{"formula": "Ti4Nb3Sn", "sg": "P4/mmm", "xc": "DFT-r2SCAN", "interband ε2 (0.5 eV)": 91, "interband ε2 (0.75 eV)": 82, "interband ε2 (1 eV)": 54, "interband ε2 (1.25 eV)": 40, "interband ε2 (1.5 eV)": 35, "interband ε2 (2 eV)": 20}
{"formula": "K2LiCrH6", "sg": "P-3m1, #164", "xc": "DFT-r2SCAN", "largest spin moment within a sphere [μB]": 2.13}
{"formula": "(H3O)ClO4", "sg": "P2_1/c, #14", "xc": "r2SCAN+rVV10", "electron mass (at 3° from a) [m_e]": 0.53, "electron mass (along b) [m_e]": 0.63, "electron mass (at 3° from the normal to the ab plane) [m_e]": 0.68}
{"formula": "Ta6Mo5Sb", "sg": "Immm, #71", "case": "Mössbauer signal from 121Sb nuclei", "xc": "DFT-r2SCAN", "isomer shift against InSb (Sb) [mm/s]": 2.95, "quadrupole coupling (Sb) [mm/s]": -1.94, "field gradient Vzz (Sb) [×10²¹ V/m²]": 4.42, "field gradient's asymmetry (Sb)": 0.59}
{"formula": "BaCa2PdO5", "sg": "Immm, #71", "xc": "DFT-r2SCAN", "colour CIELAB (L*)": 47, "colour CIELAB (a*)": 5, "colour CIELAB (b*)": -8, "colour CIELAB (C*)": 10}
{"formula": "ZnSTe (Te content 62.5%)–CdMgS (Cd content 75%) heterointerface, (001) orientation, at the in-plane lattice constant of MgSe", "xc": "HSE06 + spin-orbit coupling", "electron barrier from the first layer into the second [eV]": -0.579, "hole barrier from the first layer into the second [eV]": 1.26, "calculated first layer's gap [eV]": 1.80, "calculated second layer's gap [eV]": 2.49}
{"formula": "Sr4Al6CrO16", "sg": "I-4m2", "case": "holes", "xc": "HSE06 + spin-orbit coupling", "highest power factor over relaxation time (300 K) [×10¹⁰ W/(m K² s)]": 5.1, "highest power factor over relaxation time (600 K) [×10¹⁰ W/(m K² s)]": 11, "highest power factor over relaxation time (900 K) [×10¹⁰ W/(m K² s)]": 13}
{"formula": "F-43m ZnSe(100) on Pbam Bi2Al4O9(001), fit 3", "xc": "r2SCAN+rVV10", "work of separation [J/m²]": 0.724, "shortest distance across [Å]": 1.97, "interface dipole [eV]": 1.75}